formula  symmetry  theory  result
AuNaPd₂Sb  P4/nmm  GGA-PBE  unit cell volume 211.1 Å³; number of formula units Z 2
BaO₅PtSm₂  P4/mbm  r²SCAN  unit cell volume (18 atoms) 264.8 Å³
Ba₂CsF₉Zn₂  R3m  r²SCAN  unit cell volume (hexagonal axes) 636.3 Å³; number of atoms in the cell 42; volume per atom 15.15 Å³
AgLu₅Se₈  C2/m  r²SCAN+rVV10  unit cell volume 710.9 Å³; number of formula units Z 2; volume per atom 25.39 Å³
Er₃Ge₄Tb₂  P2₁/c  r²SCAN  unit cell volume (18 atoms) 423.9 Å³
Cl₃O₇Pr₃Si₂  P2₁  r²SCAN  unit cell volume (30 atoms) 481.8 Å³; volume per atom 16.06 Å³
HfPt₂Y  P4/mmm  rev-vdW-DF2  unit cell volume (4 atoms) 78.60 Å³
O₆RbSeTa  Aem2  r²SCAN  unit cell volume 610.2 Å³; number of atoms in the cell 36; volume per atom 16.95 Å³
Co₂Mo₃Ni  Cmmm  GGA-PBEsol  unit cell volume (12 atoms) 150.8 Å³
CMn₆NSn₂  C2/m  GGA-PBEsol  unit cell volume 243.2 Å³; number of formula units Z 2; volume per atom 12.16 Å³
CaNaSb  F4̄3m  r²SCAN  unit cell volume 398.5 Å³; number of formula units Z 4; volume per atom 33.21 Å³
PdSiY₂  Amm2  rev-vdW-DF2  unit cell volume (Z = 2) 178.2 Å³